Simulation summary

* LaMg₃Sb₃ (space group R-3): r²SCAN + SOC valence spin splitting 0.00 meV, valence spin splitting coefficient α 0.00 eV Å, conduction spin splitting 0.00 meV, conduction spin splitting coefficient α 0.00 eV Å